Simulation summary

HSE06 hybrid DFT gives the vacancy-vacancy pair (V<sub>O</sub>–V<sub>O</sub>) in tetragonal GeO<sub>2</sub> (remark: v_O–v_O(+4) may not be converged) a metastable (3+/4+) level relative to the valence band maximum of 2.12 eV and a metastable (3+/4+) level's depth below the conduction band minimum of 1.62 eV. r²SCAN+U predicts that Cu<sub>3</sub>Co<sub>3</sub>Te<sub>2</sub>O<sub>12</sub> in I2<sub>1</sub>3 has a N<sub>v</sub> at 300 K of 5.2e+20 cm⁻³, a spacing between the uppermost valence band and the next one of like spin of 0.00 eV and a depth of the opposite-spin valence-band top below the VBM of 0.21 eV. MACE-MPA-0 (machine-learned potential) gives Ta<sub>2</sub>Mo<sub>2</sub>CN<sub>3</sub> in Pm an E<sub>f</sub> of -0.63 eV/atom. r²SCAN with HSE06's shift predicts that amorphous hafnium lanthanum oxynitride (Hf<sub>0.59</sub>La<sub>0.41</sub>O<sub>1.113</sub>N<sub>0.455</sub>) (remark: a learned potential made the glass) has a calculated Tauc band gap of 3.623 eV and a RI at 633 nm of 2.267. r2SCAN meta-GGA gives Sc<sub>3</sub>Zr<sub>2</sub>Zn<sub>3</sub> in Immm an absorption cross section per unit volume of a small sphere in water from 400 to 700 nm of 15 μm²/μm³ and an absorption cross section per unit volume of a small sphere in water from 700 to 1350 nm of 5.6 μm²/μm³. WC predicts that Zr<sub>3</sub>Ti<sub>2</sub>Ir<sub>3</sub> in P6<sub>3</sub>/mcm (remark: doubtful: it includes the strain energy of another functional's geometry) has an E<sub>f</sub> of -0.79 eV/atom. r²SCAN+rVV10 predicts that Pb2Bi2Te5 in P-3m1 has a mean on-site interatomic force constant (IFC) for Pb of 73 N/m, a mean on-site interatomic force constant (IFC) for Bi of 64 N/m and a mean on-site interatomic force constant (IFC) for Te of 67 N/m. r2SCAN meta-GGA predicts that HfMn<sub>4</sub>Ga in F-43m has a magnetic moment of 0.00 Bohr magnetons per atom.